DFT results

According to DFT (r2SCAN), a neutral magnesium-site vacancy (site 1 of 2) in monoclinic Mg2HgZn2S5 (Cm) (30-atom cell) (remark: doubtful: the moment doesn't fit the electron count, so bands are partly filled on this k-mesh) has a calculated widest band gap in the vicinity of the Fermi level of 1.869 eV and a calculated electronic gap between occupied and empty levels of 0.000 eV.

As measured, undoped Ga2O3 (C2/m) has a band gap of 4.8 eV (approximate). At the HSE12 level, phosphorus on the gallium site (6-fold site) in β-Ga2O3 (C2/m) (1 in 16) (remark: doubtful) shows a calculated widest band gap in the vicinity of the Fermi level of 2.658 eV.

At the hybrid DFT (HSE06) level, gold on the zirconium site in pyrochlore-type La2Zr2O7 (1 in 8) (remark: doubtful) shows a calculated widest band gap in the vicinity of the Fermi level of 1.677 eV.

According to hybrid DFT (HSE06), manganese on the cadmium site in tetragonal MgCdHgTe3 (P-4m2) (1 in 4) has a calculated widest band gap in the vicinity of the Fermi level of 1.341 eV, a calculated electronic gap between occupied and empty levels of 1.341 eV, a total spin magnetic moment of the cell of 5 Bohr magnetons and a largest local spin magnetic moment μ_spin of 4.487 Bohr magnetons.

At the DFT (PBEsol) level, a neutral indium-on-aluminum antisite defect (next to 1 As and 3 P) in monoclinic InAlPAs (Cm) (36-atom cell) shows a calculated widest band gap in the vicinity of the Fermi level of 1.001 eV and a calculated electronic gap between occupied and empty levels of 1.001 eV.

According to hybrid DFT (HSE06), a sheet of SiAsS has a calculated widest band gap in the vicinity of the Fermi level of 2.528 eV and a calculated electronic gap between occupied and empty levels of 2.528 eV.

According to HISS, a neutral N vacancy (site 4 of 8) in In3GaAl4N8 (P3m1) (48-atom cell) has a calculated widest band gap in the vicinity of the Fermi level of 0.852 eV, a calculated electronic gap between occupied and empty levels of 0.817 eV, a total spin magnetic moment of the cell of 1 Bohr magnetons and a largest local spin magnetic moment μ_spin of 0.078 Bohr magnetons.

Experiment gives undoped CeO2 (Fm-3m) a band gap of 3.15 eV. At the DFT (r2SCAN) level, K substituting for Ce in ceria (CeO2) (Fm-3m) (1 in 8) shows a calculated widest band gap in the vicinity of the Fermi level of 1.832 eV and a calculated electronic gap between occupied and empty levels of 0.000 eV.